Simulation summary

At the LDA level, tetragonal tantalum vanadium oxide (TaVO₄) (No. 113) (remark: other calculations of this phase find no net moment) shows a net moment per formula unit of 2.00 μB.
At the r2SCAN+rVV10 level, rhombohedral calcium gold phosphide (Ca₂AuP) (No. 166) shows a total spin moment per formula unit of 0.00 μB.
At the r2SCAN level, tetragonal barium iron germanide (BaFe₄Ge₄) (No. 123) shows a total magnetic moment per formula unit of 0.00 μB.
According to PBEsol, hexagonal intermetallic MnFe₂Co (No. 187) (remark: doubtful; another spin order may be lower) has a total magnetic moment of 2.31 μB per formula unit.
At the LDA level, trigonal MoReSe₃Te (No. 156) shows a net magnetisation per formula unit of 0.00 Bohr magnetons.
At the r2SCAN+rVV10 level, Eu2SeTe (P4/mmm) (remark: another spin order may be lower) shows a net magnetic moment of 13.97 μB per formula unit.
According to EV93, tetragonal Sr₂Mn₂OTe₂F₂ (No. 139) has a net magnetic moment of 0.00 μB per formula unit.
According to PBEsol, tetragonal intermetallic MnPt₅Zn₄ (No. 123) (remark: other calculations of this phase find no net moment) has a magnetic moment of 4.27 μB per formula unit.